Computed values

r²SCAN run on Eu2GeS4 [P21] finished: field gradient Vzz (Ge) = -1.29 ×10²¹ V/m², field gradient's asymmetry (Ge) = 0.46, quadrupole coupling size (Ge) = 6.13 MHz, highest NQR line (Ge) = 1.00 MHz
r2SCAN+rVV10 run on Cu2HfCl6 [C2/c, No. 15] finished: field gradient Vzz (Cu) = -8.00 ×10²¹ V/m², field gradient's asymmetry (Cu) = 0.42, quadrupole coupling size (Cu) = 42.6 MHz, highest NQR line (Cu) = 21.9 MHz, field gradient Vzz (Hf) = -8.72 ×10²¹ V/m², field gradient's asymmetry (Hf) = 0.22
r²SCAN run on C15b ZrCu5 finished: field gradient Vzz (Zr) = 0.00 ×10²¹ V/m²
r²SCAN run on NiRhPtAl [I-4m2] finished: field gradient Vzz (Al) = -0.60 ×10²¹ V/m², field gradient's asymmetry (Al) = 0.00, quadrupole coupling size (Al) = 2.14 MHz, highest NQR line (Al) = 0.643 MHz
r²SCAN run on TlPrMo2O8 [P4/nnc, No. 126] finished: field gradient Vzz (Tl) = 7.04 ×10²¹ V/m², field gradient's asymmetry (Tl) = 0.00, field gradient Vzz (Mo) = -5.51 ×10²¹ V/m², field gradient's asymmetry (Mo) = 0.00, quadrupole coupling size (Mo) = 2.93 MHz, highest NQR line (Mo) = 0.880 MHz
r²SCAN run on Ca2Ga2GeO7 [P21, No. 4] finished: field gradient Vzz (Ge) = -8.10 ×10²¹ V/m², field gradient's asymmetry (Ge) = 0.16, quadrupole coupling size (Ge) = 38.4 MHz, highest NQR line (Ge) = 6.38 MHz
r²SCAN run on ZrCo5Ga7 [Imm2, No. 44] finished: field gradient Vzz (Zr) = -1.76 ×10²¹ V/m², field gradient's asymmetry (Zr) = 0.08, quadrupole coupling size (Zr) = 7.51 MHz, highest NQR line (Zr) = 2.25 MHz
r²SCAN run on LiHoS2 [R-3m] finished: field gradient Vzz (Li) = 0.022 ×10²¹ V/m², field gradient's asymmetry (Li) = 0.00, quadrupole coupling size (Li) = 0.021 MHz, highest NQR line (Li) = 0.010 MHz, field gradient Vzz (S) = -0.27 ×10²¹ V/m², field gradient's asymmetry (S) = 0.00
r²SCAN run on HgZn(SeCN)4 [I-4, No. 82] finished: field gradient Vzz (Zn) = 0.123 ×10²¹ V/m², field gradient's asymmetry (Zn) = 0.00, quadrupole coupling size (Zn) = 0.363 MHz, highest NQR line (Zn) = 0.109 MHz, field gradient's asymmetry (C) = 0.01
r²SCAN run on ScMgPt4Ga2 [P4/mmm, No. 123] finished: field gradient Vzz (Sc) = 0.25 ×10²¹ V/m², field gradient's asymmetry (Sc) = 0.00, quadrupole coupling size (Sc) = 1.31 MHz, highest NQR line (Sc) = 0.281 MHz, field gradient Vzz (Mg) = 0.36 ×10²¹ V/m², field gradient's asymmetry (Mg) = 0.00
r²SCAN run on BaAg2Bi2O6 [C2/m] finished: field gradient Vzz (Bi) = -19.9 ×10²¹ V/m², field gradient's asymmetry (Bi) = 0.92, quadrupole coupling size (Bi) = 203 MHz, highest NQR line (Bi) = 31.3 MHz
r²SCAN run on NiIr2 [Cmcm, No. 63] finished: field gradient Vzz (Ni) = 2.85 ×10²¹ V/m², field gradient's asymmetry (Ni) = 0.48, quadrupole coupling size (Ni) = 11.2 MHz, highest NQR line (Ni) = 5.79 MHz
r2SCAN+U run on LiV4O10 [P1, No. 1] finished: field gradient Vzz (Li) = 0.10 ×10²¹ V/m², field gradient's asymmetry (Li) = 0.89, quadrupole coupling size (Li) = 0.097 MHz, highest NQR line (Li) = 0.054 MHz
r²SCAN run on Ti4Ni2Zn5 [P2/m, No. 10] finished: field gradient Vzz (Ni) = 3.13 ×10²¹ V/m², field gradient's asymmetry (Ni) = 0.77, quadrupole coupling size (Ni) = 12.3 MHz, highest NQR line (Ni) = 6.72 MHz
r²SCAN run on LaNi2Au3 [P6/mmm, No. 191] finished: field gradient Vzz (La) = 9.00 ×10²¹ V/m², field gradient's asymmetry (La) = 0.00, quadrupole coupling size (La) = 44.8 MHz, highest NQR line (La) = 9.60 MHz, field gradient Vzz (Ni) = -0.90 ×10²¹ V/m², field gradient's asymmetry (Ni) = 0.00
r2SCAN+rVV10 run on AuSbSe3 [C2/m, No. 12] finished: field gradient Vzz (Sb) = -13.7 ×10²¹ V/m², field gradient's asymmetry (Sb) = 0.64, quadrupole coupling size (Sb) = 180 MHz, highest NQR line (Sb) = 50.5 MHz